Computed values

Calculations on cubic ordered Zr₀.₇₅Ti₀.₂₅O₂ (P4̄3m) with r²SCAN yield a unit cell volume (12 atoms) of 130.9 Å³ and a volume per atom of 10.91 Å³.
With r²SCAN, we obtain for orthorhombic TaCuS₃ (Pnma) a unit cell volume (Z = 4) of 398.9 Å³.
With PET-OMAD-S (machine-learned potential), we obtain for monoclinic Pd₅Ge₂Si₃ (C2/m) a unit cell volume of 307.7 Å³ and a number of formula units Z of 2.
With TM, we obtain for tetragonal RhTa (P4/mmm) a unit cell volume (2 atoms) of 31.14 Å³.
Calculations on triclinic ordered GeS₁.₅Se₀.₅ (P1) with rVV10 (remark: doubtful: it relaxed to a cell whose proportions differ from the given one's by over 8%) yield a unit cell volume (6 atoms) of 162.1 Å³.
With HSE, we obtain for Sn7Pb (P-43m) a unit cell volume of 287.7 Å³ and a number of formula units Z of 1.
With HISS, we obtain for Ta2NbIrNi2 (I4mm) a unit cell volume of 349.2 Å³ and a number of formula units Z of 4.
With HSE, we obtain for monoclinic Ge₅Pb₃C₆ (Cm) a unit cell volume of 481.1 Å³ and a number of formula units Z of 2.
Calculations on monoclinic EuRbP₄O₁₂ (P2₁/c) with r²SCAN yield a unit cell volume (Z = 4) of 990.0 Å³.
Calculations on tetragonal In₃Cu₃AgLuSi₄S₁₆ (P4̄) with r²SCAN yield a unit cell volume of 632.8 Å³ and a number of formula units Z of 1.
With HSE, we obtain for monoclinic AlIn (C2/m) (remark: doubtful: it relaxed to a cell whose proportions differ from the given one's by over 8%) a unit cell volume of 87.39 Å³ and a number of formula units Z of 2.
With HSE, we obtain for rhombohedral BiTi₂NaO₆ (R3) a unit cell volume (hexagonal axes) of 351.4 Å³ and a number of formula units Z of 3.
With r²SCAN, we obtain for cubic ScNaO₂ (Fd3̄m) a unit cell volume of 734.7 Å³ and a number of formula units Z of 16.
With r²SCAN, we obtain for Cu2HgSiS4 (Pmn21) a unit cell volume of 307.5 Å³ and a number of atoms in the cell of 16.
With GGA-PBEsol, we obtain for tetragonal Ni₂Au₂AsP (P4mm) a unit cell volume of 87.82 Å³ and a number of formula units Z of 1.
Calculations on AuCu3-type In₃Y (Pm3̄m) with PET-OMAD-S (machine-learned potential) yield a unit cell volume of 95.01 Å³, a number of formula units Z of 1 and a volume per atom of 23.75 Å³.
With r2SCAN+rVV10, we obtain for AsF (Cmce) a unit cell volume (16 atoms) of 278.9 Å³.
Calculations on monoclinic Ga₄Ni₄ScMgLa₂ (C2/m) with N12 yield a unit cell volume of 426.5 Å³, a number of atoms in the cell of 24 and a volume per atom of 17.77 Å³.
With PET-OMAD-S (machine-learned potential), we obtain for La2PdCu (Amm2) (remark: doubtful: it relaxed to a cell whose proportions differ from the given one's by over 8%) a unit cell volume (Z = 2) of 192.3 Å³.
With r²SCAN, we obtain for orthorhombic Ba₃GeS₅ (Pnma) a unit cell volume of 1008 Å³, a number of atoms in the cell of 36 and a volume per atom of 27.99 Å³.
Calculations on AlGaSSe2 (Cm) with r2SCAN+D3(BJ) yield a unit cell volume of 218.1 Å³, a number of atoms in the cell of 10 and a volume per atom of 21.81 Å³.
Calculations on triclinic NiBF₆ (P1̄) with r2SCAN+U yield a unit cell volume of 209.8 Å³, a number of atoms in the cell of 16 and a volume per atom of 13.11 Å³.
With HSE06+D3, we obtain for trigonal Ca₆S₂OCl₆ (P3̄1m) a unit cell volume of 370.5 Å³ and a number of formula units Z of 1.
Calculations on hexagonal TiSTe (P6̄m2) with LDA yield a unit cell volume of 123.9 Å³ and a number of atoms in the cell of 6.
With GGA-PBE, we obtain for orthorhombic ordered PtGe₀.₅Si₀.₅ (Pmma) a unit cell volume of 125.0 Å³ and a number of atoms in the cell of 8.
With r2SCAN+rVV10, we obtain for HfRu2Se6 (Pmn21) a unit cell volume (Z = 4) of 733.0 Å³.
Calculations on rhombohedral Cd₄Se₃Te (R3̄m) with r²SCAN yield a unit cell volume (hexagonal axes) of 581.3 Å³ and a number of formula units Z of 3.
With r²SCAN, we obtain for orthorhombic CoMoB₄ (Pmma) a unit cell volume (Z = 2) of 103.2 Å³.
With PET-OMat-S (machine-learned potential), we obtain for YNiGa (P63/mmc) a unit cell volume (Z = 2) of 111.5 Å³.
Calculations on monoclinic AsTe₂ (C2/m) with LDA yield a unit cell volume of 332.4 Å³ and a number of formula units Z of 4.
With r2SCAN+U, we obtain for orthorhombic Cs₂FeO₅As (Ama2) a unit cell volume of 748.1 Å³ and a number of atoms in the cell of 36.
With PET-OMat-S (machine-learned potential), we obtain for KCuC2 (P42/mmc) a unit cell volume of 187.2 Å³ and a number of atoms in the cell of 8.